CdGaON [Pca21], Ag on Cd's site
functional: the study of a defect (r2SCAN, along one configuration coordinate)
width of the defect's emission band at half its height, at 300 K: 0.43 eV
defect's Huang-Rhys factor: 10.0